compound  symmetry  system  theory  remark  result
amorphous C83Si10N7 at 3.096 g/cm³  -  -  r²SCAN+rVV10  a learned potential made the glass; the glass is under strong stress  Cahill minimum lattice thermal conductivity at 300 K 1.9 W/(m K); high-T Cahill-Watson-Pohl minimum thermal conductivity 4.4 W/(m K); longitudinal sound speed c_L 13.6 km s⁻¹; transverse sound velocity 8.10 km s⁻¹
GaZn2CuSc4  No. 166  -  r²SCAN  -  ρλ product along the least favorable axis 13.8 ×10⁻¹⁶ Ω m²
VCdF6  No. 225  AFM stacking of FM (111) layers  r²SCAN  -  highest spin moment of any atom 0.978 μB
matlockite-type CeOBr  -  -  r²SCAN+rVV10  -  first-neighbor distance r(Ce–O) 2.36 Å; first-neighbor distance r(Ce–Br) 3.25 Å
bismuth telluride (Bi2Te3)  No. 164  -  HSE06 + spin-orbit coupling  -  undoped thermopower at 300 K with ∇T along a -119 μV/K; undoped thermopower at 600 K with ∇T along a -80 μV/K; undoped thermopower at 900 K with ∇T along a -63 μV/K; thermopower S (undoped, c direction, 300 K) 399 μV/K; thermopower S (undoped, c direction, 600 K) 298 μV/K; thermopower S (undoped, c direction, 900 K) 257 μV/K
TiScSbO6  No. 163  holes in the valence band  HSE06 + spin-orbit coupling  -  S at carrier concentration 1e+18 cm⁻³ and T = 300 K 730 μV/K; S at carrier concentration 1e+19 cm⁻³ and T = 300 K 531 μV/K; S at carrier concentration 1e+20 cm⁻³ and T = 300 K 334 μV/K; S at carrier concentration 1e+21 cm⁻³ and T = 300 K 152 μV/K
Li2NaAsO4  No. 31  -  r²SCAN+rVV10, averaged at 300 K  -  direction-averaged hole mass 5.21 m_e
C18H15BrNO3P  No. 2  -  r²SCAN+rVV10  -  average Bader volume per C atom 11.3 Å³; average Bader volume per H atom 6.3 Å³; average Bader volume per P atom 3.0 Å³; average Bader volume per O atom 15.4 Å³; average Bader volume per N atom 14.8 Å³; average Bader volume per Br atom 36.7 Å³